r2SCAN+rVV10 predicts that leiteite zinc metaarsenite (at 300 K) has a median speed (heat carriers along the best direction) of 1.6 km/s and a median lifetime (heat carriers along the best direction) of 12 ps.
HSE06 predicts that In2STe2 (Imm2) has a formation energy of -0.5 eV/atom.
r2SCAN gives Na2SnF6 (P42/mnm) a shear modulus of 17.7 GPa, a Young's modulus of 46.5 GPa, a Poisson ratio of 0.31, a density of 3.61 g/cm³, a hydrostatic bulk modulus of 41.0 GPa and a universal anisotropy index of 2.1. Experimentally, Na2SnF6 (tetragonal) has a density of 3.64 g/cm³.
r2SCAN+U predicts that NiCo2F6 (P42/mnm) (at 300 K) has a lattice thermal conductivity within one 100 nm grain (a) of 6.7 W/(m K), a lattice thermal conductivity within one 100 nm grain (b) of 6.7 W/(m K) and a lattice thermal conductivity within one 100 nm grain (c) of 11 W/(m K).
HSE06 predicts that conduction electrons in Sm4N2S3 (#12) has a highest power factor over relaxation time (300 K) of 9.8 ×10¹⁰ W/(m K² s), a highest power factor over relaxation time (600 K) of 19 ×10¹⁰ W/(m K² s) and a highest power factor over relaxation time (900 K) of 26 ×10¹⁰ W/(m K² s).
r2SCAN+rVV10 predicts that a TaB2(10-12) [P6/mmm]/TaN(100) [Fm-3m] junction has a work of separation of 4.07 J/m², a shortest distance across of 2.16 Å and a contact potential of 0.943 eV.
r2SCAN+rVV10 gives TbDyI6 (#5) a nearest neighbours (Dy–I) of 3.02 Å and a nearest neighbours (Tb–I) of 3.03 Å.
r2SCAN gives CaPtInSn (#38) (remark: metallic, and in good metals electrons carry most of the heat) a bulk over shear modulus of 1.98, a longitudinal sound speed of 3.86 km/s, a transverse sound speed of 2.12 km/s, a mean sound speed of 2.37 km/s, a Debye temperature of 249 K and a minimum lattice thermal conductivity of 0.56 W/(m K).
HSE06 gives MgHfNiZn (#216) a lowest optical phonon at the zone centre (negative if imaginary) of 107.0 cm⁻¹.
r2SCAN+rVV10 predicts that BiF3 (bismuth fluoride) (#44) has an energy above hull of 55 meV/atom, a cohesive energy of 3.92 eV/atom, a density of 7.89 g/cm³ and a formation energy with spin-orbit coupling of -2.472 eV/atom. In the lab, BiF3 (cubic D03 type, Fm-3m) shows a density of 8.73 g/cm³. In the lab, BiF3 (phase not stated) shows a cohesive energy of 3.47 eV per atom (heats of formation) and a formation enthalpy of -887 kJ/mol (298 K).
r2SCAN gives Tl2Sn(PO4)2 (#147) an energy above hull of 0.0 meV/atom, a cohesive energy of 4.85 eV/atom, a density of 5.71 g/cm³ and a formation energy with spin-orbit coupling of -1.980 eV/atom.
HSE06 predicts that henmilite (Ca2Cu[B(OH)4]2(OH)4) has an electronic permittivity of 2.54, a refractive index of 1.59, a birefringence of 0.044, a reflectance below the gap of 0.052 and an electronic polarisability of 19.6 Å³ per formula unit. Experimentally, it has a refractive index of 1.608 (henmilite, at 589 nm, middle principal value).
vdW-DF3-opt1 predicts that neutral V(Te) (site 4 of 4) in Cd3STe2 (#156) (48-atom cell) has a calculated gap between filled and empty levels of 0.072 eV.
r2SCAN+rVV10 gives a CuGaTe2(110) [I-42d]/CuInTe2(110) [I-42d] junction a work of separation of 0.96 J/m², a shortest distance across of 2.57 Å and an interface dipole of 0.07 eV.
r2SCAN shifted to the HSE06 gap predicts that Cu2InGaO4 (#164) has a refractive index at 589 nm (across c) of 2.25 and a refractive index at 589 nm (along c) of 2.03.
r2SCAN gives VFeIrPt (Pmmm) a mean Bader charge (V) of 1.27 e, a mean Bader charge (Fe) of 0.60 e, a mean Bader charge (Ir) of -0.88 e and a mean Bader charge (Pt) of -0.99 e.
r2SCAN with spin–orbit coupling gives CrNi12Si3 (P4/mmm) a spin magnetisation of 0.12 T.
r2SCAN+rVV10 predicts that CsPbPS4 (#62) has a formation energy of -0.9 eV/atom.
Stillinger-Weber (force field) gives CdHgSeTe (#6) (+0.8% uniaxial strain along [001]) a lowest optical phonon at the zone centre (negative if imaginary) of 46.80 cm⁻¹.
r2SCAN+U predicts that Ti2VO5 (#15) has a rms displacement at 298 K (Ti, a) of 0.061 Å, a rms displacement at 298 K (Ti, b) of 0.069 Å, a rms displacement at 298 K (Ti, c) of 0.065 Å, a rms displacement at 298 K (V, a) of 0.066 Å, a rms displacement at 298 K (V, b) of 0.058 Å and a rms displacement at 298 K (V, c) of 0.062 Å.
r2SCAN predicts that TlZn(SO4)Cl (#14) has a gap slope with pressure of -54.9 meV/GPa, a calculated gap slope with log volume of 1.06 eV, a calculated least direct gap slope with log volume of 1.06 eV and a hydrostatic bulk modulus of 19.3 GPa.
r2SCAN+U+rVV10 predicts that Tl2MoOF5 (#107) has a mean Bader basin volume (Tl) of 27.3 Å³, a mean Bader basin volume (Mo) of 9.2 Å³, a mean Bader basin volume (O) of 15.7 Å³ and a mean Bader basin volume (F) of 14.9 Å³.
r2SCAN predicts that MgHfPd2Ga2 (#164) has a permittivity at 633 nm (ε1) of -3.0 and a permittivity at 633 nm (ε2) of 16.
r2SCAN predicts that Au2Zn (#63) has a colour CIELAB (L*) of 87, a colour CIELAB (a*) of 3, a colour CIELAB (b*) of 9 and a colour CIELAB (C*) of 9.
r2SCAN predicts that PdSnF6 (#148) has a volume of 14 Å³/atom.
r2SCAN predicts that the (100) facet of YBO2Se (#36) (top layer YBO2Se, then YBO2Se) has an outer atoms move out from slab middle (Y) of -0.13 Å, an outer atoms move out from slab middle (B) of 0.20 Å and an outer atoms move out from slab middle (Se) of 0.00 Å.
r2SCAN gives AgP3O9 (#20) (at 300 K) a lattice thermal conductivity (a) of 1.6 W/(m K), a lattice thermal conductivity (b) of 1.9 W/(m K) and a lattice thermal conductivity (c) of 1.6 W/(m K).
HSE06 gives As on Se's site in Nb2Pd3Se8 (Pbam) (site 4g at 0.03 0.84 0) a transition level above valence band (0/-1) of 0.29 eV and a transition level below conduction band (0/-1) of 0.72 eV.
r2SCAN predicts that LaCu2Sn (Pmmn) has a resistivity times mean free path along worst axis of 29.3 ×10⁻¹⁶ Ω m².
r2SCAN+rVV10 predicts that Mo(110) on NaCl(110) (remark: this method failed a lab check: a work of adhesion's change between two substrates) has a work of separation of 0.65 J/m², a work of adhesion (at most twice the metal's surface energy) of 0.65 J/m² and a contact angle of 144 degrees.
r2SCAN gives Ba8Ni2Ag (#12) a magnetisation of 0.011 T and a spin polarisation at Fermi level of 4 %.
r2SCAN gives In2GaAl2N5 (#160) (remark: without LO-TO splitting) a highest zone-center phonon frequency of 836 cm-1.